DFT results

Co2Ta11Se8 in Pnnm; r²SCAN; energy above hull 2 meV/atom; cohesive energy 6.21 eV/atom; states at Fermi level 0.42 per eV per atom; unenhanced Sommerfeld coefficient 21.0 mJ/(mol K²); density 11.21 g/cm³; formation energy with spin-orbit coupling -0.632 eV/atom
Nb4W3Mo in Pmmm; r²SCAN; energy above hull 22 meV/atom; cohesive energy 6.96 eV/atom; states at Fermi level 0.58 per eV per atom; unenhanced Sommerfeld coefficient 10.88 mJ/(mol K²); density 12.61 g/cm³; formation energy with spin-orbit coupling -0.047 eV/atom